According to r²SCAN+D3(BJ), ordered Cd₀.₆₂₅Hg₀.₃₇₅Se₀.₇₅Te₀.₂₅ [R3m] has a conventional cell volume (hexagonal axes, 48 atoms) of 1445 Å³ and a volume per atom of 30.10 Å³.
According to mBEEF, BaCa₃SbTe₂Cl [Immm] has a conventional cell volume of 565.8 Å³, a number of atoms in the cell of 16 and a volume per atom of 35.36 Å³.
According to vdW-DF3-opt1, Ta₂V₂CN [P3̄m1] has a conventional cell volume of 72.54 Å³, a number of atoms in the cell of 6 and a volume per atom of 12.09 Å³.
According to DFT (r2SCAN), V₂GaC [P6₃/mmc] has a conventional cell volume (8 atoms) of 94.24 Å³ and a volume per atom of 11.78 Å³.
At the DFT (r2SCAN) level, Zr2Nb7Pb [R-3m] shows a conventional cell volume (hexagonal axes, 30 atoms) of 585.3 Å³.
At the r²SCAN+U level, Mn3(AsO4)2 [P21/c] shows a conventional cell volume of 684.8 Å³ and a number of formula units Z of 4.
According to DFT (PBE), EuPt3In [R-3m] has a conventional cell volume (hexagonal axes, Z = 6) of 606.0 Å³.
According to r²SCAN+U, K₂CrF₅ [P4/mmm] has a conventional cell volume (Z = 1) of 135.3 Å³.